Calculated properties

At the r²SCAN+rVV10 level, I-42d SiO2(001), distorted by relaxation, on Fm-3m TaN(100) (remark: this method missed its lab check) shows an out-of-plane static dielectric constant of the film of 4.14.